Computed values

At the r2SCAN level, Li5NdCu2 [Cmcm] shows a unit cell volume (Z = 4) of 622.4 Å³ and a volume per atom of 19.45 Å³.

According to PBE, GeSi2O6 [C222] has a unit cell volume of 268.1 Å³, a number of atoms in the cell of 18 and a volume per atom of 14.89 Å³.